When TiBiS2 [P-6m2] is calculated with PBEsol+DMFT, the electronic heat capacity coefficient γ is 12.468 mJ/(mol K²).
We ran PBEsol+DMFT on a (0001)-oriented film of Ir (iridium) (about 13 Å thick, with Pd for the outermost Ir) and found that its electronic heat capacity coefficient γ is 2.573 mJ/(mol K²).
We ran PBEsol+DMFT on trigonal PtCo [P-3m1] and found that its electronic heat capacity coefficient γ is 50.52 mJ/(mol K²).
We ran PBEsol+DMFT on a (100) film of SrRhZn (about 9 Å thick (on the ordered crystal's own axes), with Ru for the outermost Rh) and found that its electronic heat capacity coefficient γ is 9.129 mJ/(mol K²).